At the r²SCAN+rVV10 level, Tl2Cr2USe6 in C2/m shows a volume of the conventional unit cell (Z = 2) of 583.2 Å³.
According to r2SCAN meta-GGA, Hf3UC4 in I-43m has a volume of the conventional unit cell of 845.4 Å³, a number of atoms in the cell of 64 and a volume per atom of 13.21 Å³.